Formula & Space group & System & Theory & Remark & Result \\
\hline
In2(N2H6)F8·2H2O & P-1 & - & r2SCAN+rVV10 shifted to the HSE06 gap & - & long-wavelength refractive index 1.48; electronic dielectric constant 2.18; n(589 nm) 1.49; birefringence in the long-wavelength limit 0.033; Δn(589 nm) 0.033; Abbe number 86 \\
delafossite copper scandium oxide & #166 & C replacing O & r2SCAN with HSE06 band edges & - & ZPL energy for electron capture by the 0 charge state 1.86 eV; lattice relaxation energy for electron capture by the 0 charge state 0.49 eV; average phonon energy for electron capture in charge state 0 56 meV; Huang–Rhys factor S (lower bound, electron capture, q = 0) 8.7; classical electron capture barrier ΔE_b (initial charge 0) 0.96 eV; PL peak position for radiative electron capture by the 0 charge state 1.37 eV \\
CoPtS4 & C2/m & - & r2SCAN+rVV10 & - & unscreened plasma frequency 3.31 eV; rms Fermi velocity ⟨v_F²⟩^(1/2) 5.34 ×10⁵ m/s; λ × ρ_0 25.2 ×10⁻¹⁶ Ω m²; lowest Drude plasma frequency 2.47 eV; maximum Drude plasma frequency 3.87 eV; product of resistivity and electron mean free path along the most favourable axis 18.2 ×10⁻¹⁶ Ω m² \\
trigonal K₃LuBi₂O₈ & #164 & - & r2SCAN+D3(BJ)-ATM & - & lowest optical phonon frequency at Γ (imaginary shown as negative) -81.09 1/cm; relative permittivity ε_r (electronic contribution, averaged over directions) 3.806; n_avg (long-wavelength limit, mean over directions) 1.951 \\
monoclinic MgSnAt₄ & #12 & 2D form, number of layers: 2 & r2SCAN+D3(BJ) & - & cleavage energy 0.21 J m⁻² \\
SrGa2Te4 & I422 & - & r2SCAN+rVV10 & - & bulk modulus 30 GPa \\
orthorhombic CuSnAs₂ & #31 & - & r2SCAN & - & principal component of the electric field gradient at the copper site 1.10 ×10²¹ V/m²; Cu-site field-gradient asymmetry parameter 0.80; Cu NQCC (absolute value) 5.83 MHz; highest ν_NQR(Cu) 3.21 MHz; principal component of the electric field gradient at the tin site -7.73 ×10²¹ V/m²; Sn-site field-gradient asymmetry parameter 0.26 \\
trigonal Rh₄NiCu₅ & #156 & - & PBEsol & - & total magnetic moment per atom 0.11 μB per atom \\
orthorhombic ZrAgInSn & #47 & - & WC & - & electronic density of states near the Fermi level (within about 0.2 eV) 0.381 states/eV per atom; average v_F 6.140 10⁵ m/s \\
trigonal LaMgZn₂Si₂ & #164 & - & r2SCAN & - & principal component of the electric field gradient at the silicon site -0.79 ×10²¹ V/m²; Si-site field-gradient asymmetry parameter 0.00 \\
trigonal LaPtSbO₆ & #149 & - & PBEsol & - & formation energy -1.83 eV atom⁻¹ \\
orthorhombic BaMgSn₂ & #62 & - & r2SCAN & - & Mg NQCC (absolute value) 3.08 MHz; highest ν_NQR(Mg) 0.896 MHz \\
tetragonal VCrMoMn & #131 & - & SevenNet-l3i5 (machine-learned potential) & without LO-TO splitting & highest optical phonon frequency at Γ 304 1/cm \\
Cs2NiSF6 & I4/mmm & - & HSE06 & - & computed minimum direct band gap 4.12 eV \\
Li2B10H10 & P6422 & - & r2SCAN & - & C11 29.4 GPa; C12 9.3 GPa; C13 11.5 GPa; C33 43.7 GPa; C44 5.9 GPa \\
rhombohedral Ba₇CaIr₂O₁₂ & #155 & - & r2SCAN & - & density-of-states mass of conduction electrons 3.1 m_e; N_C (300 K) 1.4e+20 cm^-3; separation between the lowest conduction band and the next one of the same spin 0.01 eV; separation between E_c↑ and E_c↓ 1.87 eV; hole effective mass 3.0 m_e; valence-band density-of-states effective mass 2.3 m_e \\
orthorhombic SrCaCu & #63 & - & r2SCAN & - & principal component of the electric field gradient at the strontium site -1.34 ×10²¹ V/m²; Sr-site field-gradient asymmetry parameter 0.60; Sr NQCC (absolute value) 9.89 MHz; highest ν_NQR(Sr) 1.60 MHz; principal component of the electric field gradient at the calcium site 1.60 ×10²¹ V/m²; Ca-site field-gradient asymmetry parameter 0.84 \\
tetragonal LuMo₂Si₂ & #139 & - & PET-OMat-S (machine-learned potential) & - & formation energy -0.47 eV atom⁻¹ \\
triclinic C₁₄H₁₂Co₃N₂O₁₂ & #2 & - & r2SCAN+rVV10 & - & u_rms(Co) along a at 298 K 0.096 Å; root mean square displacement (RMSD) of Co along the crystallographic b axis at 298 K 0.095 Å; root mean square atomic displacement (Co, ∥ c, 298 K) 0.084 Å; u_rms(C) along a at 298 K 0.096 Å; root mean square displacement (RMSD) of C along the crystallographic b axis at 298 K 0.116 Å; root mean square atomic displacement (C, ∥ c, 298 K) 0.089 Å \\
hexagonal Zr₃IrAu₂Al₃ & #189 & - & r2SCAN & - & small-sphere absorption in water over the 400–700 nm range 15 μm²/μm³; small-sphere absorption in water over the 700–1350 nm range 5.2 μm²/μm³ \\
rhombohedral ErY₃S₆ & #148 & - & r2SCAN+rVV10 & - & NN Er–S separation 2.64 Å; NN Y–S separation 2.70 Å \\
AgMn3Sn2S8 & R3m & - & r2SCAN & - & maximum spin moment within an atomic sphere 4.05 μ_B \\
monoclinic Sc₃Au₄Zn₂ & #12 & - & r2SCAN & - & unscreened plasma frequency 3.39 eV; rms Fermi velocity ⟨v_F²⟩^(1/2) 3.87 ×10⁵ m/s; λ × ρ_0 17.9 ×10⁻¹⁶ Ω m²; lowest Drude plasma frequency 3.17 eV; maximum Drude plasma frequency 3.77 eV; product of resistivity and electron mean free path along the most favourable axis 15.1 ×10⁻¹⁶ Ω m² \\
melt-quenched amorphous Se-Ge-Sb (18 at.% Ge and 6 at.% Sb, balance Se) & - & - & r2SCAN+rVV10 & a learned potential made the glass & isochoric specific heat capacity from harmonic phonons at 100 K 0.216 J g⁻¹ K⁻¹; isochoric specific heat capacity from harmonic phonons at 150 K 0.256 J g⁻¹ K⁻¹; isochoric specific heat capacity from harmonic phonons at 200 K 0.277 J g⁻¹ K⁻¹; isochoric specific heat capacity from harmonic phonons at 250 K 0.288 J g⁻¹ K⁻¹; isochoric specific heat capacity from harmonic phonons at 300 K 0.294 J g⁻¹ K⁻¹; isochoric specific heat capacity from harmonic phonons at 400 K 0.301 J g⁻¹ K⁻¹ \\
NbV2 & Fd-3m & - & r2SCAN & - & unscreened plasma frequency 3.23 eV; rms Fermi velocity ⟨v_F²⟩^(1/2) 1.70 ×10⁵ m/s; λ × ρ_0 9.53 ×10⁻¹⁶ Ω m² \\
Sr3Ga2Al4 & C2/m & - & r2SCAN & - & unscreened Drude plasma energy 2.54 eV; unscreened plasma energy (minimum over polarisation directions) 2.02 eV; lowest plasmon energy ħω_pl 11.99 eV; solar energy absorption of an opaque layer 45 %; light transmittance τ_v of a 10 nm layer 17 %; bandwidth of hyperbolic dispersion 0.00 eV \\
orthorhombic Y₃PdO & #63 & - & r2SCAN & - & real part ε_1 of the complex permittivity for 633 nm light -4.5; Im(ε) at 633 nm 16 \\
triclinic C₂₄H₁₀Br₂F₈N₄ & #2 & - & r2SCAN+rVV10 & - & formation energy -0.23 eV atom⁻¹ \\
orthorhombic lithium orthoniobate (Li₃NbO₄) & #44 & - & HSE06 & - & computed direct gap E_g,dir 4.752 eV \\
orthorhombic Ag₂SnTeSe₂(100) & #36 & AgSe-terminated, with SnTe beneath, from the bulk band edges & r2SCAN+rVV10 & - & surface electron affinity (EA) 4.99 eV \\
tetragonal Ag₂CdSnTe₄ & #82 & temperature: 300 & Boltzmann equation in r2SCAN & - & r2SCAN BTE lattice thermal conductivity at 300 K, averaged over x, y and z 1.35 W/m-K; lattice contribution to the thermal conductivity along the least conducting axis at 300 K, calculated by solving the BTE with the r²SCAN functional 1.33 W/m-K; κ_ph anisotropy ratio (max/min, 300 K, r2SCAN-BTE) 1.05; ⟨Γ/ω⟩ (phonon BTE, r2SCAN, 300 K) 5.63 %; off-diagonal share of the lattice thermal conductivity at 300 K from r2SCAN Boltzmann transport 6.36 % \\
monoclinic Gd₃BiO₃ & #12 & Bi 4f7/2 core electrons & HSE06 & - & electron binding energy with the valence band edge E_v taken as zero 155.29 eV \\